PrAs (Fm-3m)
functional: vdW-DF3-opt2
cell volume: 220.5 Å³
number of atoms in the cell: 8

Sr2ZrSnO6 (I4/m)
functional: DFT-PBEsol
unit cell volume (20 atoms): 269.3 Å³

antiperovskite CCdNi3
functional: DFT (LDA)
volume of the unit cell (5 atoms): 53.94 Å³

CdPtTh (#62)
functional: DFT-r2SCAN
unit cell volume (12 atoms): 277.4 Å³

Gd3Si7 (#65)
functional: DFT-HSE06
cell volume V (Z = 2): 384.5 Å³
volume per atom: 19.22 Å³

Ca2AgGaSe4 (I-42m)
functional: PET-OMat-S (machine-learned potential)
unit-cell volume (16 atoms): 491.3 Å³

HgZn4S4Te (R3m)
functional: DFT-PBEsol
unit cell volume (hexagonal axes): 660.9 Å³
number of formula units Z: 3

BaCl6Sr2 (#174)
functional: DFT-PBEsol
conventional cell volume (Z = 1): 230.8 Å³

Sc4SSeTe4 (Cm)
functional: rVV10
volume of the unit cell: 563.9 Å³
number of atoms in the cell: 20
volume per atom: 28.20 Å³

Hg2Se3TeZn2 (#5)
functional: Stillinger-Weber (force field)
cell volume: 427.6 Å³
number of formula units Z: 2

Rb2PtH2 (I4/mmm)
functional: r2SCAN+rVV10
conventional cell volume: 257.8 Å³
number of formula units Z: 2
volume per atom: 25.78 Å³

AlB2-type HfB2 (P6/mmm)
functional: DFT-r2SCAN
unit cell volume: 29.57 Å³
number of formula units Z: 1

Au3NaTe4Zr (#44)
functional: DFT-PBEsol
unit cell volume (36 atoms): 1075 Å³

AsBeRb (#187)
functional: MS2
conventional cell volume (3 atoms): 72.89 Å³

Ga4La3Pd4 (#71)
functional: DFT-r2SCAN
conventional cell volume (22 atoms): 473.4 Å³
volume per atom: 21.52 Å³

TiVO4 (Cmmm)
functional: DFT-r2SCAN
volume of the unit cell: 121.1 Å³
number of atoms in the cell: 12

CsN2Nb (#227)
functional: DFT-r2SCAN
cell volume (32 atoms): 703.5 Å³
volume per atom: 21.98 Å³

BaI3K (#62)
functional: DFT-r2SCAN
unit cell volume: 996.3 Å³
number of formula units Z: 4

Co3Si2 (#12)
functional: MACE-MPA-0 (machine-learned potential)
volume of the unit cell: 116.1 Å³
number of atoms in the cell: 10
volume per atom: 11.61 Å³

Ca2INiO6 (#14)
functional: r2SCAN+U
volume of the conventional unit cell (20 atoms): 240.0 Å³

GaN3Y2 (#139)
functional: DFT-PBE
unit cell volume: 161.3 Å³
number of formula units Z: 2

BeC2CaO6 (#20)
functional: DFT-r2SCAN
unit cell volume: 524.8 Å³
number of atoms in the cell: 40

potassium metagallate (#33)
functional: DFT-r2SCAN
unit cell volume: 244.8 Å³
number of atoms in the cell: 16
volume per atom: 15.30 Å³

CdPbSeTe (#160)
functional: DFT-PBEsol
volume of the unit cell (hexagonal axes): 331.4 Å³
number of atoms in the cell: 12
volume per atom: 27.62 Å³

PdSn4 (Ccce)
functional: DFT-r2SCAN
unit cell volume (20 atoms): 483.8 Å³
volume per atom: 24.19 Å³

Bi2O5Ti (#36)
functional: r2SCANh
conventional cell volume: 496.0 Å³
number of atoms in the cell: 32

LiS2Sb (#15)
functional: DFT-PBEsol
unit cell volume: 314.9 Å³
number of atoms in the cell: 16

Al3Co (#221)
functional: DFT (LDA)
unit cell volume (Z = 1): 51.86 Å³

Mg2InIrO6 (R3)
functional: DFT-r2SCAN
unit cell volume (hexagonal axes): 331.2 Å³
number of formula units Z: 3
volume per atom: 11.04 Å³

MgO8Zn7 (#160)
functional: SevenNet-l3i5+D3(BJ) (machine-learned potential)
unit cell volume (hexagonal axes): 581.0 Å³
number of formula units Z: 3

FeMnO4Y (#10)
functional: DFT-r2SCAN
cell volume V (Z = 2): 177.2 Å³

AuCu3-type LuPd3
functional: DFT (LDA)
cell volume V (4 atoms): 62.97 Å³